| crystal | symmetry | theory | result |
|---|---|---|---|
| Sn₂SiGe₂ | #44 | DFT (PBEsol) | volume of the unit cell 532.7 Å³; number of atoms in the cell 20 |
| LaRuSiO5 | C2/c | hybrid DFT (HSE06) | volume of the unit cell 392.6 Å³; number of atoms in the cell 32 |
| KNa₂As | #160 | OFR2 | volume of the unit cell (hexagonal axes) 364.1 Å³; number of atoms in the cell 12 |
| RbLiH₂Br₂Cl₂ | #5 | PBEsol+D3 | volume of the unit cell 376.1 Å³; number of formula units Z 2; volume per atom 23.51 Å³ |
| MoAg₄ | #139 | hybrid DFT (HSE06) | volume of the unit cell 168.4 Å³; number of atoms in the cell 10 |
| NaScHf₂S₆ | #162 | DFT (r2SCAN) | volume of the unit cell (Z = 1) 242.2 Å³ |
| Bi₃SbSe₂Te₄ | #160 | rVV10 | volume of the unit cell (hexagonal axes, 30 atoms) 1002 Å³ |
| Ca₂RuGa₃ | #166 | DFT (PBEsol) | volume of the unit cell (hexagonal axes, 18 atoms) 332.8 Å³; volume per atom 18.49 Å³ |
| Th₃Ga₄ | #71 | DFT (r2SCAN) | volume of the unit cell (14 atoms) 341.5 Å³; volume per atom 24.39 Å³ |
| K₂NiF₆ | #225 | PET-OMat-S (machine-learned potential) | volume of the unit cell (36 atoms) 561.6 Å³ |
| LaPrZn₆Si₄ | #191 | PET-OMat-S (machine-learned potential) | volume of the unit cell (Z = 1) 221.1 Å³ |
| Eu₄PdCuZn₂ | #187 | BEEF-vdW | volume of the unit cell (Z = 1) 240.7 Å³ |